First-principles data

Crystal  Space group  System  Functional  Remark  Result
orthorhombic lutetium tritelluride  Cmcm, orthorhombic  -  r2SCAN+rVV10  -  D(EF) with spin-orbit interaction 0.23 per eV per atom
WIrB4  P-6m2  -  r²SCAN  -  D(EF) 0.31 per eV per atom
monoclinic LaBiS3  P2_1/m, monoclinic  -  HSE06  -  calculated band gap 1.9 eV
tetragonal Ba2HfTiN4  P4mm, tetragonal  -  r²SCAN  -  Ti quadrupolar coupling magnitude 0.300 MHz; highest nuclear quadrupole resonance frequency of titanium 0.064 MHz
ThNi2RuBe2  Cmmm  (100) surface, no spin  r²SCAN  -  specific surface energy 2.3 J/m^2
zincblende Si0.5Sn0.5  -  -0.75% biaxial strain parallel to (111)  r²SCAN  -  harmonic average of the effective mass of holes over crystal directions 0.119 mₑ; energy difference ΔE with respect to the unstrained lattice 1.463 meV atom⁻¹; average of the two in-plane principal stresses (tension taken as positive) -1.159 GPa
rhombohedral VFe4AlSi2  R-3m, rhombohedral  -  r2SCAN+SOC  The undoped crystal's own electrons and holes change the coefficient by 10 μV/K or more up to 10¹⁸ per cm³ at 600 K and up to 10¹⁹ at 900 K, and the second set's often at heavier doping and lower temperature too. Those values hang on the gap, and on giving electrons and holes the same relaxation time  intrinsic electron or hole concentration at 600 K 9.9e+17 cm⁻³; intrinsic electron or hole concentration at 900 K 1.9e+19 cm⁻³
tetragonal Zr8Pt2CuNi  I4/mmm, tetragonal  -  MACE-MPA-0 (machine-learned potential)  -  arithmetic mean of the Voigt and Reuss shear moduli 56.76 GPa; E_VRH 150.9 GPa; frequency of the highest optical mode at Γ in the computed cell 217.1 1/cm; mixing energy relative to Zr4PtCu and Zr4PtNi in the P4/mmm structure 1.520 meV atom⁻¹; νH 0.330; longitudinal wave velocity of the polycrystalline aggregate 5.046 km s⁻¹